Simulation summary

At the r2SCAN level, BaSrTiO4 (I4mm, #107) shows a m_h (∥ ab) of 2.5 mₑ and a hole effective mass along [001] of 1.6 mₑ. At the HSE06 level, the (001) surface of LaTaON2 (Fmmm) (ending in TaON over LaN, from the bulk band edges) shows a surface electron affinity χ of 4.04 eV. At the r2SCAN+U level, CeSc3(BO3)4 (R32) shows a total magnetic moment per atom of 0.05 Bohr magnetons per atom. According to r2SCAN+rVV10, the TaRuSe4(001) surface (Pmn2_1, #31) (terminated by 2 Se, with Se beneath) has an electron work function of 5.42 eV. At the PBEsol level, SrNiPdSi (R3m, #160) shows an E_f of -0.59 eV atom⁻¹. According to r2SCAN, FeNiPd (I4mm, #107) has an electric field gradient V_zz at Fe of 2.55 ×10²¹ V/m², a Fe-site field-gradient asymmetry parameter of 0.00, an electric field gradient V_zz at Ni of 0.07 ×10²¹ V/m², a Ni-site field-gradient asymmetry parameter of 0.00, an abs(C_Q) for Ni of 0.259 MHz and a highest NQR transition frequency for Ni of 0.130 MHz. According to r2SCAN, Cu3PSe4 (I-42m) (at 300 K) has a size of cubic forces relative to harmonic forces in per cent for classical thermal motion of 24, a four-phonon percentage of the total scattering rate of heat-carrying phonons of 17 and a percentage contribution of tunneling to thermal conductivity of 4. According to r2SCAN, Pd2Cu2Sn (C2/m) (+2% biaxial strain in the (001) plane) has a lattice parameter along the a axis of 8.344 Å, a cell length b of 4.109 Å, a lattice parameter c of 5.896 Å, a density of 10.22 g cm⁻³, a mean NN distance of 2.613 Å and a minimum distance from Pd to its nearest neighbors of 2.688 Å.